DFT results

Compound, Symmetry, Theory, Remark, Electron band mass [m0]
orthorhombic CHN, -, GLLB-SC, -, 1.20
Ca4Se5Sr2Te, C2, DFT-r2SCAN, doubtful, 0.39